DFT results

formula	space group	case	method	result
MoVS4	Pmma	sheet, 2 layers	LDA	cleavage energy 0.43 J/m2
LiAgCl2	P4/mmm	-	r²SCAN+rVV10	lowest optical vibration 46 cm⁻¹; lowest polar vibration 46 cm⁻¹; width of negative permittivity between 30 and 330 cm⁻¹ 112 cm⁻¹
Na2AgCl3	I4/mmm	-	r²SCAN	net magnetic moment 0.00 μB/atom
Br9 Cs3 Ge2	P3m1	-	r²SCAN+rVV10	volume 33.4 Å³/atom